DFT results

DFT (r2SCAN) predicts that ScAu2Sn (Cmcm) has a calculated SOC-corrected band gap of 0.00 eV.

DFT (r2SCAN) gives cubic Cr4TaZr (No. 216) a calculated SOC-corrected band gap of 0.00 eV.

hybrid DFT (HSE06) gives a statistically disordered mixed crystal of Lu0.875Bi0.125VO4 (No. 141) a calculated SOC-corrected band gap of 4.11 eV.

hybrid DFT (HSE06) gives a statistically disordered mixed crystal of Ga1.9Al0.1Se3 (No. 9) a calculated SOC-corrected band gap of 2.10 eV and a calculated band-gap bowing of 0.35 eV.

DFT (r2SCAN) gives trigonal La2Pt6Si (No. 164) a calculated SOC-corrected band gap of 0.00 eV.

r²SCAN+rVV10 gives tetragonal CoIn2LaTe (No. 123) a calculated SOC-corrected band gap of 0.00 eV.

hybrid DFT (HSE06) gives KNdTe2 (R-3m) (remark: 4f levels left out) a calculated SOC-corrected band gap of 1.64 eV.

r²SCAN+rVV10 gives cubic Cr2MnTe4 (No. 227) a calculated SOC-corrected band gap of 0.00 eV.

r²SCAN+rVV10 gives rhombohedral S3Sb4 (No. 166) a calculated SOC-corrected band gap of 0.00 eV.

DFT (r2SCAN) gives rhombohedral Pr3Pt4 (No. 148) (remark: 4f levels left out) a calculated SOC-corrected band gap of 0.00 eV.